Computed values

LiScCo4Se8 (space group F-43m) | PBEsol | cell volume (Z = 4): 1056 Å³ | volume per atom: 18.86 Å³
WMoTe4 (space group P-6m2) | r²SCAN+rVV10 | cell volume: 154.8 Å³ | number of formula units Z: 1
AsVO₄ (space group #141) | PBEsol | cell volume: 284.3 Å³ | number of atoms in the cell: 24
Ag12In3Sn (space group P4/mmm) | HSE06 | cell volume: 301.0 Å³ | number of atoms in the cell: 16 | volume per atom: 18.81 Å³
MnFePt₆ (space group #139) | MACE-MPA-0 (machine-learned potential) | cell volume: 241.4 Å³ | number of atoms in the cell: 16 | volume per atom: 15.09 Å³
Te₂P₂S (space group #12) | rVV10 | cell volume: 244.5 Å³ | number of atoms in the cell: 10
K3Ce2PuSe6 (space group C2/m) | r²SCAN+rVV10 | cell volume (24 atoms): 738.0 Å³
TiV₂C₂ (space group #166) | MACE-MPA-0 (machine-learned potential) | cell volume (hexagonal axes): 159.9 Å³ | number of formula units Z: 3 | volume per atom: 10.66 Å³
LiCuNb₂O₆ (space group #146) | r2SCAN | cell volume (hexagonal axes): 325.5 Å³ | number of formula units Z: 3 | volume per atom: 10.85 Å³
Ca₃N₂ (space group #12) | HSE06 | cell volume (Z = 6): 515.2 Å³
CsTi15AlSn4Bi4 (space group Amm2) | r²SCAN+rVV10 | cell volume (Z = 2): 1110 Å³
PdSnF8 (space group C2/c) | r2SCAN | cell volume: 536.0 Å³ | number of atoms in the cell: 40
delta-HfN | PET-OMAD-S (machine-learned potential) | cell volume: 90.94 Å³ | number of atoms in the cell: 8
MgWMo₂Se₆ (space group #2) | r²SCAN+rVV10 | cell volume: 1735 Å³ | number of formula units Z: 8
tetragonal Fe₂B (space group #140) | PBEsol | cell volume: 103.2 Å³ | number of formula units Z: 4
Mn₃CoAl₄ (space group #123) | r2SCAN | cell volume: 105.8 Å³ | number of formula units Z: 1